## Mn2P (P4/nmm)
r²SCAN results
reflectance at 450 nm: 47 %
reflectance at 550 nm: 54 %
reflectance at 633 nm: 52 %
reflectance at 650 nm: 52 %

## Mg5PtIn (P4/mmm)
r²SCAN results
reflectance at 450 nm: 68 %
reflectance at 550 nm: 70 %
reflectance at 633 nm: 67 %
reflectance at 650 nm: 66 %

## Sr2Cu4InGa3 (P-4m2)
r²SCAN results
reflectance at 450 nm: 64 %
reflectance at 550 nm: 71 %
reflectance at 633 nm: 72 %
reflectance at 650 nm: 72 %

## CuZnP (C2)
r²SCAN results
reflectance at 450 nm: 49 %
reflectance at 550 nm: 47 %
reflectance at 633 nm: 46 %
reflectance at 650 nm: 46 %